Formula  Symmetry  Case  Method  Remark  Result  measured
NNd3Se3  Pnma  -  HSE  -  enthalpy of formation -2.02 eV/atom  -
a-Si95H5 (2.266 g/cm3)  -  -  r2SCAN+rVV10  a learned potential made the glass  modulus of elasticity 109.921 GPa; average bond length 2.357 angstrom; E_form 0.268 eV/atom; P 0.104 GPa  -
Ge2K2O7Sr2  P-3  -  GGA-PBEsol  doubtful  directional harmonic mean hole mass ⟨1/mh*⟩⁻¹ 3.979 m_e  -
Cd5S3SeTe  R3m  -  GGA-PBEsol  -  lowest zone-center optical phonon frequency (negative if imaginary) 22.17 cm⁻¹; directionally averaged lattice thermal conductivity κL at 300 K 3.389 W/(m K); in-plane (⊥ c) lattice thermal conductivity at 300 K 4.038 W/(m K); orientation-averaged phonon thermal conductivity at 300 K for isotopically pure material 3.458 W/(m K)  -
AuSe2Y  R-3m  -  MACE-MPA-0 (machine-learned potential)  -  lowest zone-center optical phonon frequency (negative if imaginary) 57.20 cm⁻¹  -
Si2YZr  Pmc21  -  r²SCAN  -  color coordinate L* 73; a* value 2; CIELAB b* 0.00; chroma (C*ab) 2  -
FSTb  P4/nmm  V_Tb, in the growth environment that most promotes this defect  r2SCAN with HSE06 band edges  further charges may be stable  E_f(q = +1, EF = E_VBM) 2.02 eV; E_f(q = -1, EF = E_VBM) 3.87 eV; E_f(q = -2, EF = E_VBM) 4.87 eV; E_f(q = -3, EF = E_VBM) 6.03 eV  -
TiCl3  C2/c  at 300 K  r2SCAN+U+rVV10  -  grain-interior phonon thermal conductivity parallel to a at 100 nm grain size 3.1 W/(m K); phonon thermal conductivity in the b direction inside one 100 nm grain 3.1 W/(m K); intragranular κ_lat along the c axis (grain size 100 nm) 0.64 W/(m K)  -
NiSc2Si2  C2/m  -  HSE  -  max abs(m) in Sc atomic spheres 0.20 Bohr magnetons  -
O6OsRbU  Imma  -  r²SCAN  -  splitting between the top valence band and the next same-spin band 0.04 eV  -
tetragonal BaTiO3(100)/Ge(100) heterostructure  -  -  r2SCAN+rVV10 with HSE06 band edges  this method missed its lab check  valence band offset Ev(film) − Ev(substrate) -3.08 eV; conduction band offset Ec(film) − Ec(substrate) -0.47 eV  the interface of Ge with BaTiO3: conduction band offset 0.1 eV (in size, approximate; epitaxial a-axis film on Ge with half-monolayer Sr template)
NbW7  P4/mmm  -  r²SCAN  metallic, and in good metals electrons carry most of the heat  electron thermal conductivity ke at 300 K (WF law) 130 W/(m K); Pugh's ratio B/G 2.07; longitudinal sound velocity 5.27 km s⁻¹; shear wave velocity 2.86 km s⁻¹; mean acoustic wave velocity 3.19 km s⁻¹; ΘD 376 K; minimum lattice contribution to the thermal conductivity 0.96 W/(m K)  -